{"formula": "Rb2CdPb intermetallic", "sg": "Cmcm", "xc": "DFT-r2SCAN", "formation energy [eV per atom]": -0.26}
{"formula": "AlGePo", "sg": "R-3m", "xc": "the study of doping limits (r2SCAN+rVV10, against HSE06's band edges)", "n-type doping limit below the conduction-band bottom [eV]": -0.276, "p-type doping limit above the valence-band top [eV]": -0.63}
{"formula": "zinc indium gallium selenide Zn3InGaSe6", "sg": "R3", "xc": "TASK", "hole mass (harmonic mean over directions) [m_e]": 0.504}
{"formula": "Sn3GeO5", "sg": "P2_1", "xc": "DFT-r2SCAN", "electron Frohlich coupling": 2.56, "electron polaron binding [meV]": 97, "electron polaron mass [m_e]": 1.4, "hole Frohlich coupling": 2.70, "hole polaron binding [meV]": 101, "hole polaron mass [m_e]": 1.5}
{"formula": "Gd2Si2O7", "sg": "Pnma", "xc": "DFT-HSE06", "computed least direct gap [eV]": 6.87}
{"formula": "K2LiTiAs2", "sg": "Ibam", "xc": "r2SCAN+rVV10 shifted to the HSE06 gap", "refractive index at long wavelengths": 2.48, "electronic permittivity": 6.16, "refractive index at 589 nm": 2.82, "birefringence at long wavelengths": 0.393, "birefringence at 589 nm": 0.701, "onset of direct absorption at 1 per μm [eV]": 1.76}
{"formula": "zinc palladium gallium oxide ZnPdGaO4", "sg": "C2/m", "case": "T/K = 600", "xc": "DFT-r2SCAN", "frequency below which heat is carried (50%) [cm-1]": 72, "frequency below which heat is carried (90%) [cm-1]": 187}
{"formula": "Ru3Ir", "sg": "P63/mmc", "case": "(0001) surface", "xc": "RPBE", "adsorption energy of N by RPBE [eV]": -0.48}
{"formula": "YAgZn10", "sg": "Pmmm", "xc": "DFT-r2SCAN", "mean Bader charge (Y) [e]": 1.63, "mean Bader charge (Ag) [e]": -0.05, "mean Bader charge (Zn) [e]": -0.16}
{"formula": "CsCu4S3", "sg": "P4/mmm", "xc": "DFT-r2SCAN", "colour CIELAB (L*)": 53, "colour CIELAB (a*)": -6, "colour CIELAB (b*)": 5, "colour CIELAB (C*)": 8}
{"formula": "Mg3As2I12", "sg": "P2", "xc": "DFT-HSE06", "computed band gap [eV]": 2.94}
{"formula": "yttrium iron boride Y4Fe3B6", "sg": "C2/m", "xc": "DFT-r2SCAN", "vibrational free energy (50 K) [meV/atom]": 70, "vibrational free energy (100 K) [meV/atom]": 68, "vibrational free energy (200 K) [meV/atom]": 58, "vibrational free energy (298 K) [meV/atom]": 41, "vibrational free energy (600 K) [meV/atom]": -47, "vibrational free energy (1000 K) [meV/atom]": -219}
{"formula": "tetragonal YPO4(100)/tetragonal SnO2(101), fit 2", "xc": "r2SCAN+rVV10", "work of separation [J/m²]": 0.591, "shortest distance across [Å]": 2.16, "interface dipole [eV]": -0.327}
{"formula": "Ca2MgN", "sg": "R-3m", "xc": "DFT-r2SCAN", "electrons per atom (filled shells, N 2p)": 4.9, "band centre from the Fermi level (filled shells, N 2p) [eV]": -1.88}
{"formula": "BaPtSi", "sg": "P213", "xc": "r2SCAN, with independent particles", "film's extinction coefficient k at 365 nm": 2.14, "film's refractive index n at 365 nm": 2.01}
{"formula": "yttrium bismuth sulfide Y6BiS4", "sg": "Cmcm", "xc": "DFT-r2SCAN", "interband ε2 (0.5 eV)": 66, "interband ε2 (0.75 eV)": 48, "interband ε2 (1 eV)": 34, "interband ε2 (1.25 eV)": 24, "interband ε2 (1.5 eV)": 16, "interband ε2 (2 eV)": 8.2}
{"formula": "HfGeO4", "sg": "I4_1/a", "xc": "r2SCAN+rVV10", "density-of-states mass of the electrons [mₑ]": 2.54, "density-of-states mass of the holes [mₑ]": 10.10, "electrons' least distance to the next band, among the states near their edge [eV]": 0.62, "electron mass in the lightest direction [mₑ]": 0.68, "electron mass in the heaviest direction [mₑ]": 2.20, "distance from the electrons' edge to the other spin's [eV]": 0.00}
{"formula": "yttrium chromium boride YCrB4", "sg": "Pbam", "case": "(211) surface plane", "xc": "DFT-r2SCAN", "surface energy [J/m²]": 2.55}
{"formula": "ottemannite Sn2S3", "case": "H interstitial, in the growth environment that most promotes this defect", "xc": "r2SCAN+rVV10 with HSE06 band edges", "remark": "further charges may be stable", "formation energy with Fermi level in mid gap [eV]": 1.07}
{"formula": "barium scandium osmium oxide BaScOsO6", "sg": "P312", "xc": "DFT-r2SCAN", "width of hyperbolic range [eV]": 0.00, "mean interband ε2 from 800 to 2500 nm": 0.48}
{"formula": "LaTeF", "sg": "P6_3/mmc", "xc": "DFT-r2SCAN", "bulk over shear modulus": 1.82, "longitudinal sound speed [km/s]": 4.41, "transverse sound speed [km/s]": 2.48, "mean sound speed [km/s]": 2.76, "Debye temperature [K]": 284, "minimum lattice thermal conductivity [W/(m K)]": 0.62}
{"formula": "barium germanide BaGe3", "sg": "I4/mmm", "xc": "DFT-r2SCAN", "volume [Å³ per atom]": 24.6}
{"formula": "calcium titanium oxide CaTi4O9", "sg": "P4/n", "xc": "DFT-HSE06", "electronic permittivity": 3.85, "refractive index": 1.96, "birefringence": 0.065, "reflectance below the gap": 0.105, "electronic polarisability [Å³ per formula unit]": 19.8}
{"formula": "Mg5CuIn4", "sg": "P4/mmm", "xc": "DFT-r2SCAN", "unscreened plasma energy of free electrons [eV]": 8.35, "least unscreened plasma energy over polarisations [eV]": 7.40, "lowest plasmon [eV]": 11.67, "plasmonic quality −ε1/ε2 at 633 nm": 1.8, "sunlight absorbed by an opaque piece [%]": 15, "daylight through a 10 nm film [%]": 20}
{"formula": "Sn(100) on a TaC(001) (rock salt type) substrate", "xc": "r2SCAN+rVV10", "work of separation [J/m²]": 1.19, "work of adhesion (at most twice the metal's surface energy) [J/m²]": 1.19, "contact angle [degrees]": 0, "spacing [Å]": 2.74}
{"formula": "Gd2Sc2Ge2O", "sg": "I4/mmm", "xc": "DFT-r2SCAN", "reflectance (450 nm) [%]": 40, "reflectance (550 nm) [%]": 42, "reflectance (633 nm) [%]": 45, "reflectance (650 nm) [%]": 45}
{"formula": "cesium iron plutonium sulfide CsFePuS3", "sg": "P2_1/m", "xc": "r2SCAN+rVV10", "field gradient Vzz (Cs) [×10²¹ V/m²]": -8.04, "field gradient's asymmetry (Cs)": 0.58, "quadrupole coupling size (Cs) [MHz]": 0.667, "highest NQR line (Cs) [MHz]": 0.138, "field gradient Vzz (Fe) [×10²¹ V/m²]": -6.96, "field gradient's asymmetry (Fe)": 0.47}
{"formula": "delta′-SrSiO3", "xc": "DFT-r2SCAN", "elastic constant (C44) [GPa]": 39.3, "elastic constant (C55) [GPa]": 40.3, "elastic constant (C66) [GPa]": 51.2, "elastic constant (C15) [GPa]": -10.4, "elastic constant (C25) [GPa]": -9.5, "elastic constant (C35) [GPa]": 0.1}
{"formula": "Tl2(C2H2O4)(C2O4)", "sg": "P2_1/c", "xc": "r2SCAN+rVV10 shifted to the HSE06 gap", "refractive index at 589 nm (along b)": 1.82, "refractive index at 589 nm (at 4° from c)": 1.83, "refractive index at 589 nm (nearly perpendicular to the bc plane)": 1.97}
{"formula": "ZnMnF6", "sg": "R-3", "xc": "r2SCAN+U", "formation energy [eV per atom]": -2.58}
{"formula": "PdSe2 on WTeS", "xc": "r2SCAN+rVV10 with HSE06 band edges", "electron barrier from the lower sheet into the upper [eV]": 0.655}
{"formula": "cesium lithium titanium sulfide Cs2Li2TiS4", "sg": "P4_2/mcm", "xc": "r2SCAN+rVV10", "volume [Å³ per atom]": 26.6}